First-principles data

orthorhombic InF3 (Pnma, #62) was studied in r²SCAN, where its conventional cell volume equals 183.0 Å³ and its number of atoms in the cell equals 16.